1. AsBiHf₂Rh₂ (Pm): DFT-r2SCAN mean Bader basin volume V_Bader of Hf 14.8 Å3, mean Bader basin volume V_Bader of Rh 21.1 Å3, mean Bader basin volume V_Bader of Bi 26.3 Å3, mean Bader basin volume V_Bader of As 22.2 Å3